First-principles data

DFT-r2SCAN gives AlAs₂KO₇ (P1̄, No. 2) a per-axis rms displacement of K atoms from equilibrium at 0 K of 0.073 Å, a per-axis rms displacement of Al atoms from equilibrium at 0 K of 0.045 Å, a per-axis rms displacement of As atoms from equilibrium at 0 K of 0.035 Å and a per-axis rms displacement of O atoms from equilibrium at 0 K of 0.058 Å.
r2SCAN+rVV10 gives BiRbS₂ (R3̄m, No. 166) a per-axis rms displacement of Rb atoms from equilibrium at 0 K of 0.052 Å, a per-axis rms displacement of Bi atoms from equilibrium at 0 K of 0.038 Å and a per-axis rms displacement of S atoms from equilibrium at 0 K of 0.057 Å.
DFT-r2SCAN gives SiTa₃ (P4₂/n, No. 86) a per-axis rms displacement of Ta atoms from equilibrium at 0 K of 0.028 Å and a per-axis rms displacement of Si atoms from equilibrium at 0 K of 0.042 Å.
DFT-r2SCAN predicts that Mg2GeS4 (Pnma) has a per-axis rms displacement of Mg atoms from equilibrium at 0 K of 0.061 Å, a per-axis rms displacement of Ge atoms from equilibrium at 0 K of 0.041 Å and a per-axis rms displacement of S atoms from equilibrium at 0 K of 0.052 Å.
DFT-r2SCAN gives Tl2PbCu(NO2)6 (Fmmm) a per-axis rms displacement of Tl atoms from equilibrium at 0 K of 0.053 Å, a per-axis rms displacement of Pb atoms from equilibrium at 0 K of 0.037 Å, a per-axis rms displacement of Cu atoms from equilibrium at 0 K of 0.048 Å, a per-axis rms displacement of N atoms from equilibrium at 0 K of 0.066 Å and a per-axis rms displacement of O atoms from equilibrium at 0 K of 0.079 Å.
DFT-r2SCAN gives BaGe₄Rh₂S₆ (Pbca, No. 61) a per-axis rms displacement of Ba atoms from equilibrium at 0 K of 0.041 Å, a per-axis rms displacement of Rh atoms from equilibrium at 0 K of 0.031 Å, a per-axis rms displacement of Ge atoms from equilibrium at 0 K of 0.039 Å and a per-axis rms displacement of S atoms from equilibrium at 0 K of 0.049 Å.
r2SCAN+rVV10 gives ZnTe (P6422) a per-axis rms displacement of Zn atoms from equilibrium at 0 K of 0.052 Å and a per-axis rms displacement of Te atoms from equilibrium at 0 K of 0.039 Å.
DFT-r2SCAN predicts that AgCuO₄P (I4̄, No. 82) has a per-axis rms displacement of Ag atoms from equilibrium at 0 K of 0.045 Å, a per-axis rms displacement of Cu atoms from equilibrium at 0 K of 0.046 Å, a per-axis rms displacement of P atoms from equilibrium at 0 K of 0.042 Å and a per-axis rms displacement of O atoms from equilibrium at 0 K of 0.061 Å.